DFT results

[r²SCAN] BaCu2S3 (space group Immm): E_form = -0.95 eV per atom
[r²SCAN] V3Mn2Al (space group P4mm): E_form = -0.20 eV per atom
[r²SCAN] MnRhV2 (space group No. 123): E_form = -0.27 eV per atom
[r2SCAN+rVV10] FeMnNiSe3 (space group No. 11): E_form = -0.47 eV per atom